Computed values

AgCO$_3$ (C2/c), at 300 K | r²SCAN | lattice contribution to the thermal conductivity: 3.6 W/(m K) | isotopically pure lattice thermal conductivity: 3.6 W/(m K) | C$_V$/V: 2.32 MJ/(m³ K)
GdS2 (P21/c), at 600 K | r²SCAN | lattice contribution to the thermal conductivity: 1.5 W/(m K) | isotopically pure lattice thermal conductivity: 1.5 W/(m K) | polycrystalline lattice thermal conductivity (100 nm grain size): 1.2 W/(m K) | lattice thermal diffusivity α$_L$: 0.75 mm²/s | C$_V$/V: 1.95 MJ/(m³ K) | C$_v$-weighted anharmonic phonon linewidth as % of frequency: 4.4
RbCrV2O7 (P2/c), at 300 K | r²SCAN+U | lattice contribution to the thermal conductivity: 3.9 W/(m K) | isotopically pure lattice thermal conductivity: 3.9 W/(m K) | polycrystalline lattice thermal conductivity (100 nm grain size): 3.0 W/(m K) | lattice thermal diffusivity α$_L$: 1.6 mm²/s | C$_V$/V: 2.42 MJ/(m³ K) | C$_v$-weighted anharmonic phonon linewidth as % of frequency: 1.6
Tl$_2$CdGeTe$_4$ (I$\bar{4}$2m), at 300 K | r²SCAN+rVV10 | lattice contribution to the thermal conductivity: 0.36 W/(m K) | isotopically pure lattice thermal conductivity: 0.37 W/(m K) | polycrystalline lattice thermal conductivity (100 nm grain size): 0.33 W/(m K) | lattice thermal diffusivity α$_L$: 0.28 mm²/s | C$_V$/V: 1.28 MJ/(m³ K) | C$_v$-weighted anharmonic phonon linewidth as % of frequency: 6.4
6H-CdI$_2$ (P3m1), at 300 K | r²SCAN+rVV10 | phonon thermal conductivity along the a axis: 1.3 W/(m K) | lattice contribution to the b-axis thermal conductivity: 1.3 W/(m K) | κ$_{ph}$ ∥ c: 0.43 W/(m K)
SrGa$_2$Se$_4$ (Cccm), at 300 K | r²SCAN+rVV10 | lattice contribution to the thermal conductivity: 2.7 W/(m K) | isotopically pure lattice thermal conductivity: 2.8 W/(m K) | polycrystalline lattice thermal conductivity (100 nm grain size): 1.9 W/(m K) | lattice thermal diffusivity α$_L$: 1.8 mm²/s | C$_V$/V: 1.48 MJ/(m³ K) | C$_v$-weighted anharmonic phonon linewidth as % of frequency: 1.4
RbLiCe$_2$S$_4$ (Cmcm), at 600 K | r²SCAN+rVV10 | lattice contribution to the thermal conductivity: 1.3 W/(m K) | isotopically pure lattice thermal conductivity: 1.3 W/(m K) | polycrystalline lattice thermal conductivity (100 nm grain size): 1.0 W/(m K) | lattice thermal diffusivity α$_L$: 0.84 mm²/s | C$_V$/V: 1.55 MJ/(m³ K) | C$_v$-weighted anharmonic phonon linewidth as % of frequency: 4.8
M-DyTaO$_4$, at 300 K | r²SCAN | lattice contribution to the thermal conductivity: 5.8 W/(m K) | isotopically pure lattice thermal conductivity: 5.8 W/(m K) | polycrystalline lattice thermal conductivity (100 nm grain size): 4.1 W/(m K) | lattice thermal diffusivity α$_L$: 2.2 mm²/s | C$_V$/V: 2.58 MJ/(m³ K) | C$_v$-weighted anharmonic phonon linewidth as % of frequency: 2.2
La$_5$V$_2$O$_{12}$ (C2), at 300 K | r²SCAN+U | phonon thermal conductivity along the a axis: 2.6 W/(m K) | lattice contribution to the b-axis thermal conductivity: 2.3 W/(m K) | κ$_{ph}$ ∥ c: 1.9 W/(m K)
Sc$_2$O$_2$S (P6$_3$/mmc), at 300 K | r²SCAN | lattice contribution to the thermal conductivity: 15 W/(m K) | isotopically pure lattice thermal conductivity: 15 W/(m K) | polycrystalline lattice thermal conductivity (100 nm grain size): 11 W/(m K) | lattice thermal diffusivity α$_L$: 6.1 mm²/s | C$_V$/V: 2.45 MJ/(m³ K) | C$_v$-weighted anharmonic phonon linewidth as % of frequency: 1.0
monoclinic TbCl₂F (C2/c, No. 15), T = 600 K | r²SCAN | lattice contribution to the thermal conductivity: 1.3 W/(m K) | isotopically pure lattice thermal conductivity: 1.3 W/(m K) | polycrystalline lattice thermal conductivity (100 nm grain size): 1.2 W/(m K) | lattice thermal diffusivity α$_L$: 0.66 mm²/s | C$_V$/V: 1.96 MJ/(m³ K) | C$_v$-weighted anharmonic phonon linewidth as % of frequency: 6.5
AgMn$_2$InTe$_4$ (I$\bar{4}$2m), at 300 K | r²SCAN+rVV10 | phonon thermal conductivity along the a axis: 2.5 W/(m K) | lattice contribution to the b-axis thermal conductivity: 2.5 W/(m K) | κ$_{ph}$ ∥ c: 2.4 W/(m K)
tetradymite-type Bi$_2$Te$_2$Se, at 300 K | r²SCAN+rVV10 | lattice contribution to the thermal conductivity: 1.9 W/(m K) | isotopically pure lattice thermal conductivity: 1.9 W/(m K) | polycrystalline lattice thermal conductivity (100 nm grain size): 1.3 W/(m K) | lattice thermal diffusivity α$_L$: 1.5 mm²/s | C$_V$/V: 1.23 MJ/(m³ K) | C$_v$-weighted anharmonic phonon linewidth as % of frequency: 3.1; vs lab value: thermal conductivity 0.013 W/(cm K), or 1.3 W/(m K) (300 K, lattice part, n-type)
RbNa$_2$AuO$_2$ (Pnnm), at 300 K | r²SCAN | lattice contribution to the thermal conductivity: 2.0 W/(m K) | isotopically pure lattice thermal conductivity: 2.0 W/(m K) | polycrystalline lattice thermal conductivity (100 nm grain size): 1.5 W/(m K) | lattice thermal diffusivity α$_L$: 0.99 mm²/s | C$_V$/V: 1.97 MJ/(m³ K) | C$_v$-weighted anharmonic phonon linewidth as % of frequency: 3.8